Task: estimate the r2SCAN meta-GGA result for Li₂CoCrO₄ (space group P2/m).
Answer: maximum site-projected spin moment 2.855 μB

Task: estimate the r2SCAN meta-GGA result for V₂Ni₉Sn (space group P4/mmm).
Answer: total DOS at the Fermi energy calculated with SOC 0.69 per eV per atom

Task: estimate the r²SCAN with HSE06 band edges result for Mg on Hg's site in MgHgO2 (space group R-3m) (in equilibrium with the phases into which the crystal would decompose).
Answer: E_form at the VBM (q = +1) 2.72 eV, E_form at the VBM (q = 0) 2.82 eV, E_form at the VBM (q = -1) 6.17 eV and E_form at the VBM (q = -2) 9.95 eV

Task: estimate the DFT-LDA result for PbGeBr₄ (space group C2/m).
Answer: ΔE_f -1.01 eV atom⁻¹

Q: What does r2SCAN meta-GGA give for HfMo₂O₆ (space group P2₁/c)?
A: The density is 7.49 g cm⁻³, the formation energy ΔE_cp relative to the most competing phases is 33 meV/atom, the crystal binding energy relative to isolated atoms is 6.49 eV atom⁻¹ and the total density of states (TDOS) at E_F is 0.14 per eV per atom.

Task: estimate the HSE06 hybrid DFT result for Ra₂BiFeO₆ (space group Fm-3m).
Answer: magnitude of the largest Fe magnetic moment within atomic spheres 4.00 μB

Task: estimate the r2SCAN meta-GGA result for Y₃Pt₇Ga₄ (space group C2/m).
Answer: CIELAB lightness L* 76, a* (CIELAB colour) -1, b* (CIELAB color) 0.00 and chroma C* 1

Q: What does r²SCAN+rVV10 give for 66.7SiO₂-14.7B₂O₃-12Y₂O₃-6.7Al₂O₃ glass (mol%) (remark: a learned potential made the glass)?
A: The harmonic vibrational heat capacity per unit mass at 500 K is 0.859 kJ/(kg K) and the harmonic vibrational heat capacity per unit mass at 600 K is 0.913 kJ/(kg K).

Q: What does HSE06+BSE give for Rb₂SiF₂Cl₄ (space group C2/m)?
A: The binding energy E_bind of the lowest momentum-direct exciton is 1.701 eV, the lowest optically allowed excitonic transition energy is 4.927 eV and the n(589 nm) with excitonic effects is 1.694.

Q: What does r2SCAN meta-GGA give for Ba₂Au₄Zn₃Al (space group P-4m2)?
A: The elastic shear modulus is 14.6 GPa, the Young's modulus (Y) is 40.8 GPa, the Poisson ratio is 0.40, the density is 9.41 g cm⁻³, the bulk modulus B is 66.0 GPa and the universal elastic anisotropy (A_U) is 4.9.

Q: What does r²SCAN+rVV10 give for Tl₃In₂Br₅ (space group C2/m)?
A: The minimum indium–bromine bond distance d_min is 3.28 Å and the minimum thallium–bromine bond distance d_min is 3.30 Å.

Task: estimate the M05-2X result for PbNiC2O6 (space group R-3m) (at 2.5 GPa).
Answer: magnetic moment per atom 0.20 μ_B/atom

Q: What does r2SCAN meta-GGA give for YNi₄Pd (space group F-43m)?
A: The small-sphere absorption in water over the 400–700 nm range is 18 μm²/μm³ and the small-sphere absorption in water over the 700–1350 nm range is 3.9 μm²/μm³.

Q: What does DSH give for Ga₂STe₂ (space group Imm2) (-0.75% (100) biaxial strain)?
A: The calculated smallest direct gap is 2.609 eV.

Task: estimate the r2SCAN meta-GGA result for fergusonite DyNbO₄.
Answer: average on-site force constant of Dy 219 N/m, average on-site force constant of Nb 600 N/m and average on-site force constant of O 224 N/m

Task: estimate the HLE16 result for the (0 1 0) surface plane of Ba₂SiO₄ (space group P2₁/m) (t_film = 8.5 Å).
Answer: E_vac − E_CBM 2.02 eV